First-principles data

Calculations on C3H9ClSi (P2_1/m) (P = 0.5 GPa) with HSE06+D3 yield a longest Cl–neighbour distance in the first coordination sphere of 2.099 Å and a volumetric change of -5.503 %. Calculations on Cs2HgClBr3 (Immm) (+0.5% (100) biaxial strain) with r²SCAN yield a longest Cl–neighbour distance in the first coordination sphere of 2.751 Å and a perpendicular strain ε⊥ along the (100) normal of -0.377 %.